DFT results

With r2SCAN, we obtain for Ti4C2SbSe [#187] a mean Ti Bader volume of 9.4 Å³, a mean C Bader volume of 14.2 Å³, a mean Sb Bader volume of 26.2 Å³ and a mean Se Bader volume of 21.5 Å³.